Simulation summary

Formula; Space group; Method; Remark; Result
trigonal WMo₃Se₂Te₆; P3m1, trigonal; rev-vdW-DF2; -; "unit cell volume 288.9 Å³; number of formula units Z 1"
orthorhombic MoNb₅Co₄Ni₂; Imm2, orthorhombic; PET-OMat-S (machine-learned potential); -; "unit cell volume 342.9 Å³; number of formula units Z 2; volume per atom 14.29 Å³"
rhombohedral Ca₂Pd₁₅Ag₂; R3̄m, rhombohedral; r2SCAN; -; "unit cell volume (hexagonal axes) 973.0 Å³; number of atoms in the cell 57; volume per atom 17.07 Å³"
rhombohedral PdCo₃Si₄; R3, rhombohedral; GFN1-xTB (tight binding); -; "unit cell volume (hexagonal axes, Z = 3) 294.9 Å³; volume per atom 12.29 Å³"
Y2ScPd3; Cmcm; r2SCAN; -; "unit cell volume 504.2 Å³; number of atoms in the cell 24; volume per atom 21.01 Å³"
2H-tin(IV) sulfide; P3̄m1, trigonal; PET-OMAD-S+D3(BJ) (machine-learned potential); -; unit cell volume (3 atoms) 63.00 Å³
trigonal Cd₂SeTe; P3m1, trigonal; LDA; -; "unit cell volume 118.9 Å³; number of atoms in the cell 4"
Mn3Ru; Pm-3m; LDA; doubtful; unit cell volume (Z = 1) 43.74 Å³
Ru2MoAl7Co; Cm; r2SCAN+rVV10; -; "unit cell volume 306.8 Å³; number of atoms in the cell 22"
Sn2GeSiO8; C2/m; LDA; -; "unit cell volume 241.5 Å³; number of formula units Z 2; volume per atom 10.06 Å³"
Hg4SSeTe2; I-42m; HSE06; -; "unit cell volume 503.9 Å³; number of formula units Z 2"
hexagonal YPd₂Al; P6₃/mmc, hexagonal; PBEsol; -; "unit cell volume 146.1 Å³; number of formula units Z 2"